Simulation summary

We ran DFT (r2SCAN) on LaSbSe (#129) and found that its magnetic moment per formula unit is 0.00 μB.
When Mn4ZnGaC2 (#187) is calculated with BEEF-vdW (remark: other calculations of this phase find no net moment), the total spin moment per formula unit is 7.58 μB.
We ran DFT (r2SCAN) on Y2Sc (#189) and found that its magnetic moment is 0.00 μB per formula unit.
When YAu2ScO4 (#10) is calculated with r2SCAN+rVV10, the total magnetic moment is 0.00 μB per formula unit.
When Ir6ZnAl5 (Immm) is calculated with DFT (r2SCAN), the magnetic moment is 0.00 μB/formula unit.
We ran r2SCAN+rVV10 on Rb2OsCl6 (I4/mmm) and found that its magnetic moment per formula unit is 0.00 μB.
When BaSrYCu4O8 (#38) is calculated with DFT (r2SCAN), the net magnetic moment is 0.00 μB/formula unit.
We ran DFT (r2SCAN) on CrIr3 (Pm-3m) and found that its total spin moment is 1.38 μB per formula unit.
We ran HSE06+D3 on AgC4N3 (#46) and found that its total magnetic moment per formula unit is 0.00 μB.
When CsLiNpTe3 (#63) is calculated with r2SCAN+rVV10, the magnetic moment per formula unit is 0.00 μB.
We ran DFT (r2SCAN) on Hf2Zr6C7 (#225) and found that its total magnetic moment is 0.00 μB/formula unit.
When Lu2O2IBr (Pmm2) is calculated with rev-vdW-DF2, the total spin moment is 0.00 μB per formula unit.